First-principles data

At the MS-B86bl level, Cu2IrHg (space group P4/mmm) shows a unit cell volume of 56.70 Å³ and a number of atoms in the cell of 4.
At the r²SCAN+rVV10 level, Sr2Sb2O2S3 (space group C2/m) shows a unit cell volume of 388.3 Å³ and a number of atoms in the cell of 18.
At the optB88-vdW level, TiPt2Al (space group Fm-3m) shows a unit cell volume (16 atoms) of 248.9 Å³.
At the r²SCAN+rVV10 level, CsNaO (space group R-3m) shows a unit cell volume (hexagonal axes, Z = 6) of 404.3 Å³ and a volume per atom of 22.46 Å³.
At the rSCAN level, PtNi3Si4 (space group Cmc21) shows a unit cell volume of 407.9 Å³ and a number of formula units Z of 4.
According to AM05, orthorhombic SiP (remark: it relaxed far from the starting structure) has a unit cell volume of 1635 Å³ and a number of atoms in the cell of 48.
At the HSE06 hybrid DFT level, BaAg2SnS4 (space group I222) shows a unit cell volume of 410.4 Å³ and a number of atoms in the cell of 16.
According to DFT-LDA, rhombohedral Bi has a unit cell volume (hexagonal axes) of 203.9 Å³ and a number of atoms in the cell of 6.
According to r²SCAN+rVV10, Cd3In2S6 (space group R3) has a unit cell volume (hexagonal axes) of 847.4 Å³ and a number of atoms in the cell of 33.
At the PBE+U level, SrMnTaO5 (space group C2/c) shows a unit cell volume of 447.4 Å³, a number of formula units Z of 4 and a volume per atom of 13.98 Å³.
At the r²SCAN+rVV10 level, NaScCl4 (space group Pbcn) shows a unit cell volume of 593.5 Å³ and a number of atoms in the cell of 24.
At the r2SCAN meta-GGA level, Li2PbNpSe4 (space group P2/m) shows a unit cell volume of 198.2 Å³, a number of formula units Z of 1 and a volume per atom of 24.77 Å³.
According to DFT (PBEsol), Pt2GaSi (space group P2_1/m) has a unit cell volume (Z = 2) of 122.1 Å³ and a volume per atom of 15.26 Å³.
According to r2SCAN meta-GGA, Ti3Ta2B6 (space group Cmmm) has a unit cell volume (Z = 2) of 225.1 Å³ and a volume per atom of 10.23 Å³.
At the r²SCAN0 level, TlMgBiBr6 (space group P312) shows a unit cell volume of 322.5 Å³ and a number of atoms in the cell of 9.
According to PET-OMat-S (machine-learned potential), RuNbCN (space group Amm2) has a unit cell volume of 171.0 Å³, a number of formula units Z of 4 and a volume per atom of 10.69 Å³.
At the DFT (PBEsol) level, Sr4PdCu3 (space group Pmm2) shows a unit cell volume (Z = 1) of 215.5 Å³ and a volume per atom of 26.94 Å³.
According to PBE+U, Sr3Ni2Ge4O14 (space group C2) has a unit cell volume of 633.0 Å³ and a number of atoms in the cell of 46.
At the DFT (PBEsol) level, Ta2C (space group Pnnm) shows a unit cell volume of 81.39 Å³ and a number of formula units Z of 2.
At the DFT (PBE) level, Chevrel-phase LaMo6Se8 shows a unit cell volume (hexagonal axes) of 959.8 Å³ and a number of formula units Z of 3.
According to r2SCAN meta-GGA, Pt5AlSb (space group P4/mmm) has a unit cell volume of 114.5 Å³, a number of atoms in the cell of 7 and a volume per atom of 16.36 Å³.
According to r2SCAN meta-GGA, MoP2 (space group P6/mmm) has a unit cell volume (Z = 1) of 41.52 Å³.
At the r²SCAN+rVV10 level, C12H12N2O7 (space group P2_12_12) shows a unit cell volume of 602.6 Å³ and a number of atoms in the cell of 66.
At the r²SCAN+rVV10 level, Ca2Ti3O8 (space group Cmmm) shows a unit cell volume (Z = 2) of 292.0 Å³.
At the WC level, MnNi (space group R-3m) (remark: not the ground state; doubtful) shows a unit cell volume (hexagonal axes, 6 atoms) of 61.82 Å³.
According to HSE06 hybrid DFT, K2AuCoO4 (space group Pm) has a unit cell volume of 150.3 Å³ and a number of formula units Z of 1.
At the r²SCAN+SOC level, GeO2 (space group Ima2) shows a unit cell volume (Z = 8) of 461.2 Å³ and a volume per atom of 19.22 Å³.
At the DFT (PBEsol) level, Y3Pd4As4 (space group Immm) shows a unit cell volume of 416.1 Å³, a number of formula units Z of 2 and a volume per atom of 18.91 Å³.
According to DFT (PBEsol), FeCo2Pd (space group P4/mmm) has a unit cell volume of 47.20 Å³ and a number of atoms in the cell of 4.
At the r2SCAN meta-GGA level, CuAsTe (space group Pbcn) shows a unit cell volume of 1782 Å³ and a number of formula units Z of 24.
At the r2SCAN meta-GGA level, CrTiO4 (space group Pmn21) shows a unit cell volume (12 atoms) of 119.0 Å³.
At the DFT-LDA level, Ag2InSn (space group P2_1/m) shows a unit cell volume of 162.8 Å³ and a number of atoms in the cell of 8.